Simulation summary

BaAgTeF [R-3m], H<sub>i</sub> defect / r²SCAN+rVV10, against HSE06's band edges / donor level below the CBM: 1.97 eV